{"formula": "Al₂Au₂SeS₃", "sg": "C2", "xc": "PBEsol+D3", "volume [Å³/atom]": 20.0}